DFT results

Calculations on L12 AgCu3 (on the lattice of PdCu3) with mBEEF yield a calculated band gap of 0.00 eV.
With DFT (r2SCAN), we obtain for BaAlF5 (P212121) a phonon cut-off frequency ν_max of 734 cm⁻¹, a highest Γ-point LO phonon wavenumber of 734 cm⁻¹, a mean phonon frequency of 303 cm⁻¹, a Debye temperature from the mean lattice vibrational frequency of 582 K, a widest gap in the phonon density of states of 43 cm⁻¹ and a ZPE of 56.4 meV/atom.
With DFT (r2SCAN), we obtain for K3Sc3HfS8 (R-3m, No. 166) a K-site Vzz of -2.60 ×10²¹ V/m², an EFG asymmetry parameter η at the K site of 0.49, a magnitude of the K quadrupole coupling constant of 3.79 MHz, a max. NQR freq. (K) of 1.97 MHz, a Sc-site Vzz of -0.45 ×10²¹ V/m² and an EFG asymmetry parameter η at the Sc site of 0.90.
Calculations on rhombohedral Bi2Te2Se(0001) on top of tetragonal CuPN2(100) with r2SCAN+rVV10 yield a shortest nearest-neighbor distance across the interface of 2.58 Å.
With BEEF-vdW, we obtain for V2Ir5Mn (Amm2, No. 38) a net magnetic moment μ of 0.23 μ_B/atom.
With r2SCAN+rVV10, we obtain for PbS3 (P21/m, No. 11) a B/G of 1.60, a longitudinal speed of sound of 2.74 km s⁻¹, a shear wave velocity of 1.60 km s⁻¹, an average acoustic velocity of 1.77 km s⁻¹, a characteristic Debye temperature Θ of 180 K and a theoretical minimum κL of 0.38 W m-1 K-1.
Calculations on Cs2Na2Cd2Te3Se (C2, No. 5) with DFT (PBEsol) (remark: doubtful) yield a mean high-frequency relative permittivity of 6.038 and a n∞ (orientational average) of 2.457.
With DFT (r2SCAN), we obtain for Ti6InSn (Amm2, No. 38) an In-site Vzz of 1.09 ×10²¹ V/m², an EFG asymmetry parameter η at the In site of 0.08, a magnitude of the In quadrupole coupling constant of 20.4 MHz, a max. NQR freq. (In) of 3.40 MHz, a Sn-site Vzz of 2.21 ×10²¹ V/m² and an EFG asymmetry parameter η at the Sn site of 0.47.
Calculations on C20H15FN2O2 (P-1) with r2SCAN+rVV10 yield a conduction-band density-of-states effective mass of 12 m_0, an effective density of states for electrons at room temperature of 1.1e+21 per cm³, a gap to the next-higher conduction band of 0.00 eV, a hole mass of 9.6 m_0, a mh* (DOS) of 5.6 m_0 and an effective DOS Nv (T = 300 K) of 3.4e+20 per cm³.
With DFT (r2SCAN), we obtain for Hf3Ni4Si4 (Immm) a calculated fundamental gap including spin–orbit effects of 0.00 eV.
With PET-OMat-S (machine-learned potential), we obtain for Cd2HgZn3S6 (P3m1, No. 156) (remark: without LO-TO splitting) a maximum zone-center phonon frequency (no LO-TO splitting) of 319 cm⁻¹.
With DFT (r2SCAN), we obtain for HgPaF6 (Fm-3m, No. 225) a conduction-band density-of-states effective mass of 13 m_0, an effective density of states for electrons at room temperature of 1.2e+21 per cm³, an energy separation to the next conduction band of the same spin of 0.77 eV, a spin splitting between the conduction band edges of 0.76 eV, a hole mass of 6.3 m_0 and a mh* (DOS) of 7.0 m_0.
With r2SCAN+U, we obtain for CdFe2O4 spinel ferrite a splitting between the top valence band and the next same-spin band of 0.00 eV.
Calculations on BiGaO2S (P4mm) with vdW-DF2 yield a softest optical mode frequency at q = 0 (negative if unstable) of 97.32 cm⁻¹.
Calculations on Fr2KBiH2F4 (I4/mmm) with DFT (r2SCAN) yield an electron effective mass of 0.75 m_0.
With r2SCAN+rVV10, against HSE06's band edges, we obtain for hydrogen at an interstitial site in SiTeS (P21/c, No. 14) a depth of the defect's deepest level from the nearer band edge of 1.33 eV, a donor depth below Ec of 1.33 eV, an acceptor charge transition level referenced to the VBM of 1.35 eV and a ΔE_form(H_i, q = +1) at the VBM of 0.50 eV.
With DFT (r2SCAN), we obtain for PaNS (P4/nmm) an energy above the convex hull of 0.0 meV/atom, an atomization energy per atom of 6.82 eV atom⁻¹, a mass per unit volume of 9.36 g/cm³ and a heat of formation with spin-orbit effects included of -2.139 eV atom⁻¹.
Calculations on Ag3Au4Ga2 (C2/m, No. 12) with DFT (r2SCAN) yield a heat of formation of -0.12 eV atom⁻¹.
With DFT (PBEsol), we obtain for the (100) surface of Ga5PAs2Sb2 (I-4m2) (8.2 Å film) a conduction band minimum below the vacuum level of 4.15 eV.
With DFT (r2SCAN), we obtain for HfTi2Os3Al6 (Imm2, No. 44) (remark: doubtful) a directional harmonic mean hole mass ⟨1/mh*⟩⁻¹ of 0.513 m_0.
Calculations on TiVCoAl (F-43m, No. 216) with DFT (r2SCAN) yield an average QTAIM atomic volume of Ti of 10.3 Å^3, an average QTAIM atomic volume of V of 13.6 Å^3, an average QTAIM atomic volume of Co of 19.5 Å^3 and an average QTAIM atomic volume of Al of 10.7 Å^3.
With MGGAC, we obtain for ScRe5 (C2/m, No. 12) a density of states N(E) averaged over approximately EF ± 0.2 eV of 0.742 states/eV per atom.
With r2SCAN+rVV10 with HSE06 band edges, we obtain for an antimony-on-sulfur antisite in Ca2Sb2S5 (P21/c, No. 14) (site 4e at 0.12 0.19 0.06, in the growth that favours it most) a formation energy in the +3 charge state with the Fermi level at the valence band maximum of 2.22 eV, a formation energy in the +2 charge state with the Fermi level at the valence band maximum of 1.94 eV, a formation energy in the +1 charge state with the Fermi level at the valence band maximum of 2.02 eV, a formation energy in the 0 charge state with the Fermi level at the valence band maximum of 2.37 eV and a formation energy in the -1 charge state with the Fermi level at the valence band maximum of 3.30 eV.
With r2SCAN-L, we obtain for KGeSb (P63mc, No. 186) a heat of formation of -0.34 eV atom⁻¹.